First-principles data

- GaZrSe (P4/nmm): r2SCAN+rVV10 cell volume 115.1 Å³, number of atoms in the cell 6
- fcc nickel: SCAN unit cell volume 41.80 Å³, number of atoms in the cell 4
- Y<sub>2</sub>HfSi (Pbcm): r2SCAN unit cell volume 2018 Å³, number of formula units Z 20
- Si<sub>2</sub>SnGe (P31m): GFN1-xTB (tight binding) volume of the unit cell 297.6 Å³, number of atoms in the cell 12
- K<sub>5</sub>CuO<sub>2</sub>(O<sub>2</sub>) (C2/c): r2SCAN+U unit cell volume 787.2 Å³, number of formula units Z 4
- Sn<sub>3</sub>Bi (P4/mmm): r2SCAN+rVV10 unit-cell volume 118.2 Å³, number of formula units Z 1
- lead monoxide (PbO) (Pmn2<sub>1</sub>): LDA volume of the conventional unit cell (4 atoms) 71.37 Å³
- orthorhombic MgGeN2 (Pna21): HSE06 unit cell volume 187.2 Å³, number of formula units Z 4
- InGaS3 (Cmc21): HSE06+D3 unit cell volume (20 atoms) 450.9 Å³, volume per atom 22.55 Å³
- Mg<sub>4</sub>Pd<sub>2</sub>Ag<sub>3</sub> (P-3m1): PBEsol conventional cell volume (Z = 1) 149.6 Å³
- LLF (LiLuF<sub>4</sub>) (I4<sub>1</sub>/a): HSE06+D3 unit cell volume (24 atoms) 271.9 Å³, volume per atom 11.33 Å³
- CsBaSb (P6<sub>3</sub>/mmc): HSEsol cell volume 242.7 Å³, number of atoms in the cell 6, volume per atom 40.46 Å³
- PbSi<sub>2</sub>CGe<sub>2</sub> (P3m1): HISS unit cell volume (6 atoms) 119.0 Å³
- Fr2WF6 (I4/mmm): r2SCAN+U volume of the unit cell 405.7 Å³, number of formula units Z 2
- LiSb<sub>3</sub>O<sub>4</sub>Cl<sub>2</sub> (Amm2): PBE0 unit cell volume 330.1 Å³, number of formula units Z 2
- CaZn<sub>5</sub> (P6/mmm): PBEsol cell volume V 100.6 Å³, number of formula units Z 1
- BaY<sub>2</sub>SnSe<sub>6</sub> (Pnma): r2SCAN cell volume (80 atoms) 2352 Å³
- SrSiO3 (Pm-3m): r2SCAN unit cell volume 48.95 Å³, number of atoms in the cell 5
- AlP (Pm-3n): r2SCAN cell volume 304.7 Å³, number of atoms in the cell 12
- Pt<sub>2</sub>B (Pnnm): r2SCAN unit cell volume 78.53 Å³, number of formula units Z 2, volume per atom 13.09 Å³
- Rb<sub>2</sub>YScSeS<sub>3</sub> (Pm): r2SCAN conventional cell volume 213.6 Å³, number of atoms in the cell 8
- CaF2 (P-62m): r2SCAN+rVV10 conventional cell volume (Z = 3) 107.6 Å³, volume per atom 11.96 Å³
- potassium niobium oxide (KNbO<sub>3</sub>) (C2/m): WC volume of the conventional unit cell (Z = 4) 314.1 Å³
- Zn<sub>2</sub>RhV<sub>3</sub>O<sub>8</sub> (R-3m): r2SCAN unit cell volume (hexagonal axes) 447.7 Å³, number of formula units Z 3, volume per atom 10.66 Å³
- cadmium(II) chloride (CdCl<sub>2</sub>) (R-3m): LDA volume of the unit cell (hexagonal axes, 9 atoms) 209.0 Å³
- CaTiN<sub>2</sub> (I-42d): r2SCAN unit-cell volume 228.8 Å³, number of formula units Z 4
- MoPt<sub>3</sub> (P6<sub>3</sub>/mmc): r2SCAN unit cell volume (8 atoms) 122.0 Å³
- KMgCrF<sub>6</sub> (R3m): r2SCAN+U cell volume (hexagonal axes) 718.2 Å³, number of formula units Z 6, volume per atom 13.30 Å³
- strontium hydride fluoride (SrHF) (F-43m): LDA conventional cell volume (Z = 4) 182.8 Å³
- Pd<sub>3</sub>In<sub>2</sub>Ga<sub>2</sub> (Immm): r2SCAN unit-cell volume (14 atoms) 247.0 Å³
- Mg<sub>2</sub>ZnO<sub>3</sub> (P-3m1): r2SCAN unit cell volume (6 atoms) 56.62 Å³, volume per atom 9.436 Å³
- trigonal MoNbTa2P4 (P3m1, No. 156): LDA volume of the unit cell 120.1 Å³, number of formula units Z 1